RaHfS3 in P63/mmc / r2SCAN+rVV10 / volume of the unit cell 258.0 Å³ / number of formula units Z 2
ScGaO3 in R32 / DFT-PBEsol / volume of the unit cell (hexagonal axes, Z = 6) 320.4 Å³
ScAlO3 in R3c / DFT (LDA) / volume of the unit cell (hexagonal axes, Z = 6) 283.0 Å³ / volume per atom 9.435 Å³
TaW in Imma / DFT-r2SCAN / volume of the unit cell (8 atoms) 134.7 Å³
HgI2 in Cmc21 / r2SCAN+rVV10 / volume of the unit cell (12 atoms) 470.9 Å³
Ag2AlSbS4 in P1 / DFT-r2SCAN / volume of the unit cell (Z = 1) 182.8 Å³
LaNi2Si3 in P6/mmm / DFT-PBEsol / volume of the unit cell (6 atoms) 89.02 Å³
CuBr2 in C2/m / r2SCAN+rVV10 / volume of the unit cell 150.4 Å³ / number of atoms in the cell 6 / volume per atom 25.07 Å³
BiGaWO6 in P312 / PET-OMat-S (machine-learned potential) / volume of the unit cell (9 atoms) 119.3 Å³
gamma′-AlNi3 in Pm-3m / SevenNet-l3i5 (machine-learned potential) / volume of the unit cell (4 atoms) 45.00 Å³
CoO2 in P-4m2 / r2SCAN+U+rVV10 / volume of the unit cell (3 atoms) 35.16 Å³
LiBa2Mg2Al5N8 in P-1 / DFT-HSE06 / volume of the unit cell (36 atoms) 446.0 Å³ / volume per atom 12.39 Å³